We ran r2SCAN+U on Ba2Co(BO3)2 (C2/m) and found that its isochoric specific heat capacity (298 K) is 0.426 J/(g K).
When β-Li2TiO3 (C2/c) is calculated with DFT (r2SCAN), the isochoric specific heat capacity (298 K) is 1.01 J/(g K).
When TlDyS$_2$ (R$\bar{3}$m, no. 166) is calculated with r2SCAN+rVV10, the isochoric specific heat capacity (298 K) is 0.219 J/(g K).
We ran DFT (r2SCAN) on Ba$_3$P$_4$O$_{13}$ (P$\bar{1}$, no. 2) and found that its isochoric specific heat capacity (298 K) is 0.451 J/(g K).
We ran DFT (r2SCAN) on Ga2GeSe (I-42d) and found that its isochoric specific heat capacity (298 K) is 0.322 J/(g K).
We ran r2SCAN+rVV10 on anti-PbCl2-type Cs$_2$Se and found that its isochoric specific heat capacity (298 K) is 0.215 J/(g K).
We ran DFT (r2SCAN) on Eu(OH)I (C2/m, no. 12) and found that its isochoric specific heat capacity (298 K) is 0.268 J/(g K).
We ran r2SCAN+U on K2Fe(SO4)F3 (Pbcn) and found that its isochoric specific heat capacity (298 K) is 0.728 J/(g K).
We ran r2SCAN+rVV10 on ZnAl$_2$Te$_2$Se$_2$ (P1, no. 1) and found that its isochoric specific heat capacity (298 K) is 0.303 J/(g K).
When Ba4OBr6 (P63mc) is calculated with r2SCAN+rVV10, the isochoric specific heat capacity (298 K) is 0.254 J/(g K).
When ordered Mg$_{0.25}$Cd$_{0.75}$O (Cmmm, no. 65) is calculated with DFT (r2SCAN), the isochoric specific heat capacity (298 K) is 0.405 J/(g K).
We ran r2SCAN+U on KFeCl$_3$ (Pnma, no. 62) and found that its isochoric specific heat capacity (298 K) is 0.590 J/(g K).
We ran DFT (r2SCAN) on AuScSnS3 (Cmcm) and found that its isochoric specific heat capacity (298 K) is 0.304 J/(g K).
When Cu2BeSiTe4 (I-42m) is calculated with r2SCAN+rVV10, the isochoric specific heat capacity (298 K) is 0.272 J/(g K).
We ran DFT (r2SCAN) on GaNbO4 (P2/c) and found that its isochoric specific heat capacity (298 K) is 0.489 J/(g K).
When AgZnGaF$_6$ (P$\bar{3}$1c, no. 163) is calculated with DFT (r2SCAN), the isochoric specific heat capacity (298 K) is 0.538 J/(g K).